First-principles data

With r2SCAN+rVV10, we obtain for rhombohedral InSm₂Te (R3̄m) (elements: metals) an E_form of the lowest-energy stoichiometric antisite pair of 0.60 eV.